Crystal; Space group; Theory; Result
AlB2-type titanium diboride; -; PBEsol; "cell volume 25.17 Å³; number of formula units Z 1"
Zr6FeNi2 intermetallic; No. 140; PBE; cell volume (Z = 4) 664.9 Å³
RhNiCu2Al4 intermetallic; No. 44; r2SCAN; volume of the conventional unit cell (32 atoms) 406.7 Å³
2H-carborundum; -; r²SCAN+D3(BJ); "unit-cell volume (4 atoms) 40.92 Å³; volume per atom 10.23 Å³"
lithium bismuth arsenide Li6BiAs; No. 123; PBE; unit cell volume (8 atoms) 133.3 Å³
potassium calcium bismuth oxide KCa2BiO5; No. 71; MACE-MPA-0 (machine-learned potential); cell volume (Z = 2) 291.7 Å³
cubic Cd(CN)2; No. 215; r2SCAN; "cell volume 263.3 Å³; number of formula units Z 2; volume per atom 26.33 Å³"
CsPbI3; P4/mbm; r2SCAN; "conventional cell volume 494.9 Å³; number of formula units Z 2"
TaW7 intermetallic; No. 12; EAM (force field); cell volume (Z = 2) 257.1 Å³
barium silver oxide Ba2AgO3; No. 71; LDA; "unit cell volume 207.6 Å³; number of atoms in the cell 12"
barium gallium iodide BaGa2I4; No. 12; r²SCAN+rVV10; unit cell volume (Z = 2) 595.0 Å³
CdTe (cadmium(II) telluride); No. 194; PET-OMAD-S (machine-learned potential); "cell volume 109.6 Å³; number of formula units Z 2"
titanium copper gold nitride Ti4CuAuN2; No. 187; r2SCAN; "cell volume 102.9 Å³; number of atoms in the cell 8"
lutetium nickel silicide LuNi3Si2; No. 191; r2SCAN; volume of the conventional unit cell (Z = 1) 79.86 Å³
TaAuZn4 intermetallic; No. 191; r2SCAN; "conventional cell volume 90.96 Å³; number of formula units Z 1; volume per atom 15.16 Å³"
Nb2CSn MAX phase; -; PBEsol; "cell volume (Z = 2) 124.5 Å³; volume per atom 15.56 Å³"
potassium thallium plutonium bromide K2TlPuBr6; No. 14; r²SCAN+U; "conventional cell volume 746.6 Å³; number of atoms in the cell 20"
indium gallium oxide InGaO3; No. 140; PBEsol; "unit cell volume 216.5 Å³; number of atoms in the cell 20; volume per atom 10.83 Å³"
B1 rubidium iodide; -; LDA; "volume of the unit cell 358.8 Å³; number of atoms in the cell 8"
Rb4AuICl2; No. 10; r²SCAN+SOC; unit cell volume (Z = 1) 328.7 Å³
Ag3(NO3)2(SCN); No. 2; r2SCAN; volume of the conventional unit cell (Z = 2) 387.5 Å³
beta-tellurium(I) iodide; -; r²SCAN+rVV10; unit-cell volume (16 atoms) 633.6 Å³
cesium strontium bromide Cs2SrBr4; No. 139; r2SCAN; unit cell volume (14 atoms) 639.9 Å³
Hg4Te3Se; No. 215; SevenNet-l3i5 (machine-learned potential); "unit cell volume 283.9 Å³; number of formula units Z 1"